First-principles data

Pt₂NiCuAl₂ (R3m); DFT (r2SCAN); lowest Γ-point phonon frequency excluding acoustic modes (imaginary reported as negative) 66.69 cm⁻¹
Ti₂CuAl (Pmmm); BEEF-vdW; lowest Γ-point phonon frequency excluding acoustic modes (imaginary reported as negative) 153.9 cm⁻¹
LuScNb₂O₈ (Cm); DFT (r2SCAN); lowest Γ-point phonon frequency excluding acoustic modes (imaginary reported as negative) 66.42 cm⁻¹
KNa₂VO₄ (I-42m); LDA+U; lowest Γ-point phonon frequency excluding acoustic modes (imaginary reported as negative) 132.0 cm⁻¹; orientationally averaged electronic relative permittivity εr,∞ 2.961; static refractive index n(0) averaged over directions 1.721; Δn (ne − no) 0.009
Pd₉NiAg₂ (P4/mmm); PET-OMat-S (machine-learned potential); lowest Γ-point phonon frequency excluding acoustic modes (imaginary reported as negative) 67.56 cm⁻¹
MgZn₄Se₂Te₃ (R3m); DFT (r2SCAN); lowest Γ-point phonon frequency excluding acoustic modes (imaginary reported as negative) 29.32 cm⁻¹
Cd₃Zn₅S₄Se₄ (P3m1); Stillinger-Weber (force field); lowest Γ-point phonon frequency excluding acoustic modes (imaginary reported as negative) 30.62 cm⁻¹
AgGaGeSe4 (I-4); DFT (r2SCAN); lowest Γ-point phonon frequency excluding acoustic modes (imaginary reported as negative) 48.52 cm⁻¹; orientationally averaged electronic relative permittivity εr,∞ 7.550; static refractive index n(0) averaged over directions 2.748
SrAuCuGe₂ (I-4m2); HSE12; lowest Γ-point phonon frequency excluding acoustic modes (imaginary reported as negative) 43.34 cm⁻¹
Al₃PAsSb (C222₁), at 4.5 GPa; DFT-PBEsol; lowest Γ-point phonon frequency excluding acoustic modes (imaginary reported as negative) 62.13 cm⁻¹; Tr(κL)/3 at 300 K 21.49 W/mK; mean κ_lat of the monoisotopic crystal at T = 300 K 21.69 W/mK
Pb₅Se₇ (C2/m), on the lattice of Sn5Se7; SevenNet-l3i5 (machine-learned potential); lowest Γ-point phonon frequency excluding acoustic modes (imaginary reported as negative) -31.39 cm⁻¹
delta-AuSn (P63/mmc), +3% uniaxial strain along [1-100]; PBEsol+SOC; lowest Γ-point phonon frequency excluding acoustic modes (imaginary reported as negative) 50.71 cm⁻¹
K₂SeSO₅ (P1); DFT-PBEsol; lowest Γ-point phonon frequency excluding acoustic modes (imaginary reported as negative) 54.48 cm⁻¹; orientationally averaged electronic relative permittivity εr,∞ 2.593; static refractive index n(0) averaged over directions 1.610
CuZnHgBSe₄ (I-4), on the lattice of CuZnHgBS4; MACE-MPA-0 (machine-learned potential); lowest Γ-point phonon frequency excluding acoustic modes (imaginary reported as negative) -31.67 cm⁻¹
Pd4Mg3Al (I4/mmm); DFT-PBEsol; lowest Γ-point phonon frequency excluding acoustic modes (imaginary reported as negative) 104.5 cm⁻¹; phonon-limited basal-plane resistivity at 300 K 6.222 micro-ohm cm; phonon-limited resistivity along the c axis at 300 K 5.535 micro-ohm cm; electron-phonon coupling strength λ 0.276; conduction-electron mean free path at 300 K 18.39 nm
CdGa₂O₄ (cadmium gallate) (P-42m); hybrid DFT (HSE06); lowest Γ-point phonon frequency excluding acoustic modes (imaginary reported as negative) 92.38 cm⁻¹
NaAgHgGeSSe₃ (P1), -1% biaxial strain in the (010) plane; DFT-PBEsol; lowest Γ-point phonon frequency excluding acoustic modes (imaginary reported as negative) 25.66 cm⁻¹
KAuO₂ (potassium aurate) (C2/m); SevenNet-l3i5+D3(BJ) (machine-learned potential); lowest Γ-point phonon frequency excluding acoustic modes (imaginary reported as negative) 81.39 cm⁻¹
MgCdPb₂Sb₄ (I-4); DFT (r2SCAN); lowest Γ-point phonon frequency excluding acoustic modes (imaginary reported as negative) 31.75 cm⁻¹
cubic CaZrO3 (Pm-3m); DFT-PBEsol; lowest Γ-point phonon frequency excluding acoustic modes (imaginary reported as negative) -176.7 cm⁻¹; orientationally averaged electronic relative permittivity εr,∞ 4.684; static refractive index n(0) averaged over directions 2.164; Δn (ne − no) 0.000 [experimental value: CaZrO3 (orthorhombic perovskite, Pnma): refractive index = 2.05 (at 589 nm, least principal value)]
Sc₂HfInC (P4/mmm), +0.5% uniaxial strain along [110]; hybrid DFT (HSE06); lowest Γ-point phonon frequency excluding acoustic modes (imaginary reported as negative) 124.8 cm⁻¹
HfRu₂Ge (P4/mmm); GAM; lowest Γ-point phonon frequency excluding acoustic modes (imaginary reported as negative) 148.1 cm⁻¹
Pb₃Sn₃S₂Se₄ (P-3m1); PET-OMAD-S (machine-learned potential); lowest Γ-point phonon frequency excluding acoustic modes (imaginary reported as negative) 28.61 cm⁻¹
β-oxalic acid (C₂H₂O₄), at 4 GPa; PBEsol+D3; lowest Γ-point phonon frequency excluding acoustic modes (imaginary reported as negative) 118.0 cm⁻¹